Within r2SCAN+rVV10, BiPo5Te4 (R-3m) is found to have a volume of 35 Å³ per atom.
a TiNb10(001) slab (C2/m) (18.5 Å film) was studied in MACE-MPA-0 (machine-learned potential), where its surface energy equals 2.4 J/m².
Within DFT-r2SCAN, a dilute Ti solute in eta-AuSn4 (Ccce) (remark: it replaces Sn; with a chemical potential of 0.0 eV for the replaced atom) is found to have a heat of solution from its element of -0.07 eV.
Within DFT-r2SCAN, Zr5AgSb3 (P6_3/mcm) is found to have a bulk modulus of 121 GPa.